Simulation summary

formula & theory & remark & result \\
\hline
Sc2O3(110) [Ia-3] covered by RuAl(110) [Pm-3m] & r2SCAN+rVV10 with HSE06 band edges & this method failed a lab check: a barrier's change between two metals on one substrate & Schottky barrier to the conduction band 2.10 eV; Schottky barrier to the valence band 3.59 eV \\
film of AgZn on In2AsP(001) & r2SCAN with HSE06 band edges & this method failed its lab check & Schottky barrier to the conduction band 0.00 eV; Schottky barrier to the valence band 0.75 eV \\
Nb on AlGaN2(0001) & r2SCAN with HSE06 band edges & this method failed its lab check & Schottky barrier to the conduction band 1.69 eV; Schottky barrier to the valence band 2.50 eV \\
interface between Ag(111) and Li-terminated LiAlO2(101) & r2SCAN+rVV10 with HSE06 band edges & - & Schottky barrier to the conduction band 3.21 eV \\